DFT results

PET-MAD-S 1.6 (machine-learned potential) predicts that Be2RaAsP (Cmcm, No. 63) has a volume of the conventional unit cell (Z = 4) of 402.5 Å³.
revPBE gives Ru3YSi2 (P6/mmm, No. 191) a volume of the conventional unit cell (Z = 1) of 98.80 Å³.
r2SCAN meta-GGA predicts that Cr4SiS8 (F-43m) has a volume of the conventional unit cell of 959.4 Å³, a number of atoms in the cell of 52 and a volume per atom of 18.45 Å³.
r2SCAN meta-GGA gives NiPtGeSi (P4mm, No. 99) a volume of the conventional unit cell of 55.60 Å³, a number of atoms in the cell of 4 and a volume per atom of 13.90 Å³.
SevenNet-l3i5 (machine-learned potential) gives ZrS2 (P4_2/nmc, No. 137) a volume of the conventional unit cell of 128.1 Å³ and a number of atoms in the cell of 6.
r²SCAN+U predicts that Mg7NiO8 (P4/mmm) has a volume of the conventional unit cell of 148.3 Å³, a number of atoms in the cell of 16 and a volume per atom of 9.270 Å³.
DFT (PBEsol) predicts that AgLi3Cl4 (Pm-3m, No. 221) has a volume of the conventional unit cell (8 atoms) of 144.1 Å³ and a volume per atom of 18.02 Å³.
DFT-LDA predicts that face-centered cubic Ag has a volume of the conventional unit cell of 64.42 Å³, a number of atoms in the cell of 4 and a volume per atom of 16.11 Å³.
MACE-MPA-0 (machine-learned potential) gives LiFeO2 (I41/amd) (remark: doubtful) a volume of the conventional unit cell of 312.3 Å³ and a number of atoms in the cell of 32.
DFT (PBEsol) predicts that PdRb2Br3I (Amm2, No. 38) has a volume of the conventional unit cell of 532.0 Å³, a number of atoms in the cell of 14 and a volume per atom of 38.00 Å³.
r2SCAN meta-GGA gives SrGeCl6 (Fm-3m, No. 225) a volume of the conventional unit cell of 1109 Å³, a number of atoms in the cell of 32 and a volume per atom of 34.66 Å³.
r2SCAN meta-GGA predicts that InLiK2F6 (Fm-3m, No. 225) has a volume of the conventional unit cell (40 atoms) of 553.2 Å³.
DFT (PBE) gives AlGaBP3 (P3m1, No. 156) a volume of the conventional unit cell (12 atoms) of 212.8 Å³ and a volume per atom of 17.73 Å³.
r2SCAN meta-GGA predicts that AgRu3Sc4 (P4/mmm, No. 123) has a volume of the conventional unit cell of 136.0 Å³, a number of formula units Z of 1 and a volume per atom of 17.00 Å³.
PBE+D3(BJ) predicts that rock-salt ZnTe has a volume of the conventional unit cell of 182.7 Å³ and a number of formula units Z of 4.
r2SCAN meta-GGA gives Ti2Mg2KrF14 (P-1, No. 2) a volume of the conventional unit cell of 284.6 Å³, a number of formula units Z of 1 and a volume per atom of 14.98 Å³.
r²SCAN+rVV10 predicts that AlCuRhTi (F-43m, No. 216) has a volume of the conventional unit cell (Z = 4) of 219.3 Å³.
r2SCAN meta-GGA predicts that PbCaC2O6 (R-3, No. 148) has a volume of the conventional unit cell (hexagonal axes, 30 atoms) of 404.4 Å³.
r2SCAN meta-GGA gives SnKCsF4 (Pnma, No. 62) a volume of the conventional unit cell of 607.6 Å³ and a number of formula units Z of 4.
PET-MAD-S 1.6 (machine-learned potential) gives Ag9NTe3 (Pm-3m, No. 221) a volume of the conventional unit cell of 275.1 Å³ and a number of atoms in the cell of 13.
HSE06 hybrid DFT predicts that CdZn5O6 (R32, No. 155) has a volume of the conventional unit cell (hexagonal axes, Z = 3) of 438.4 Å³ and a volume per atom of 12.18 Å³.
r2SCAN meta-GGA gives BaLiBr3 (Ama2, No. 40) a volume of the conventional unit cell (20 atoms) of 600.6 Å³.
HSE06 hybrid DFT predicts that Zr2Hf3Sc (P-62m, No. 189) has a volume of the conventional unit cell (6 atoms) of 139.2 Å³.
vdW-DF3-opt1 gives Zr3Sn (P63/mmc) a volume of the conventional unit cell of 173.1 Å³ and a number of formula units Z of 2.
HSE06 hybrid DFT predicts that In3TlSc4Se8 (R-3m, No. 166) has a volume of the conventional unit cell (hexagonal axes, Z = 3) of 1238 Å³.
DFT-LDA predicts that Li7TaO6 (R3) has a volume of the conventional unit cell (hexagonal axes) of 369.9 Å³, a number of atoms in the cell of 42 and a volume per atom of 8.808 Å³.
DFT-LDA gives Al3GaAs3Sb (Cm, No. 8) a volume of the conventional unit cell of 380.9 Å³, a number of formula units Z of 2 and a volume per atom of 23.80 Å³.
WC gives L12 Au3Ag (Pm-3m, No. 221) a volume of the conventional unit cell of 67.91 Å³, a number of formula units Z of 1 and a volume per atom of 16.98 Å³.
DFT (PBEsol) gives ScIn2AuO6 (P-1) a volume of the conventional unit cell of 120.6 Å³, a number of atoms in the cell of 10 and a volume per atom of 12.06 Å³.
BEEF-vdW predicts that Pd5Hf3 (P4/mmm, No. 123) has a volume of the conventional unit cell (Z = 1) of 141.6 Å³ and a volume per atom of 17.70 Å³.
HSE06 hybrid DFT gives CaB4O7 (Pmn2_1, No. 31) a volume of the conventional unit cell of 193.9 Å³, a number of formula units Z of 2 and a volume per atom of 8.080 Å³.
MACE-MPA-0 (machine-learned potential) gives LiAsP3O10H (C2, No. 5) a volume of the conventional unit cell (32 atoms) of 544.6 Å³.